pyrophanite (MnTiO3) (space group R-3) / r2SCAN+U / magnetic moment: 0.00 μB per formula unit